Calculated properties

LiNi2Sn (Fm-3m)
functional: PBEsol+SOC
phonon energy at which the cumulative resistivity at 77 K reaches 50% of its total: 7.1 meV

melt-quenched amorphous Se-Sb-Ge (24 at.% Sb and 10 at.% Ge, balance Se)
functional: r2SCAN+rVV10
remark: a learned potential made the glass; this method failed its lab check; its conductivities tend to be low
harmonic Allen-Feldman heat conductivity at 300 K: 0.148 W/(m·K)
thermal diffusivity a (T = 300 K): 0.114 mm²/s

CuAl3As2Se2 (P-4m2, #115)
functional: r²SCAN
conduction band edge slope dE_c/dT at 300 K with fixed lattice parameters: -0.21 meV/K
CBM ZPR (fixed lattice): -41 meV
electron–phonon renormalisation of the conduction band minimum at 300 K with fixed lattice parameters: -84 meV

TiOs on diamond(001)
functional: r2SCAN with HSE06 band edges
remark: this method failed its lab check
barrier height Φ_Bn: 4.01 eV
barrier height Φ_Bp: 1.28 eV

Ba2SeS (R-3m), interstitial H
functional: r2SCAN+rVV10 with HSE06 band edges
ε(1+/1-) − E_v: 1.82 eV
E_c − ε(1+/1-): 1.08 eV

Sb3AsSe6 (P21/m)
functional: r2SCAN+rVV10
E above hull: 44 meV atom⁻¹
atomization energy per atom: 2.97 eV/atom
density ρ: 5.44 g/cm3
ΔE_f with SOC: -0.200 eV/atom

RbCu2Br3 (Cmcm)
functional: r2SCAN+rVV10
V_zz at the Rb nucleus: 2.68 ×10²¹ V/m²
η_Q(Rb): 0.43
magnitude of C_Q(Rb): 8.64 MHz
highest Rb NQR frequency: 4.45 MHz
V_zz at the Cu nucleus: 2.85 ×10²¹ V/m²
η_Q(Cu): 0.85

TiCl3 (titanium trichloride) (C2/c, #15)
functional: r2SCAN+U+rVV10
largest sphere-integrated spin magnetic moment: 0.82 μB